Computed values

formula; symmetry; method; remark; result
Sr2BiGaS5; Cmc21; r²SCAN and r²SCAN+rVV10; signs depend on the cell's orientation; "electrons' part of the Pockels coefficient (r51) 0.29 pm/V; electrons' part of the Pockels coefficient (r23) -0.71 pm/V; electrons' part of the Pockels coefficient (r33) -0.46 pm/V; electrons' part of the Pockels coefficient (r13) 0.24 pm/V; electrons' part of the Pockels coefficient (r42) -0.75 pm/V"
defect chalcopyrite cadmium gallium telluride; I-4; r²SCAN and r²SCAN+rVV10; signs depend on the cell's orientation; "electrons' part of the Pockels coefficient (r41) -4.87 pm/V; electrons' part of the Pockels coefficient (r63) -4.96 pm/V; electrons' part of the Pockels coefficient (r51) 1.17 pm/V; electrons' part of the Pockels coefficient (r13) 1.20 pm/V"
Na3BiO3; I-43m; r²SCAN; signs depend on the cell's orientation; electrons' part of the Pockels coefficient (r41) 0.01 pm/V
Y2Cu2O2SeS; P4mm; r²SCAN; signs depend on the cell's orientation; "electrons' part of the Pockels coefficient (r51) 0.06 pm/V; electrons' part of the Pockels coefficient (r33) 0.13 pm/V; electrons' part of the Pockels coefficient (r13) 0.05 pm/V"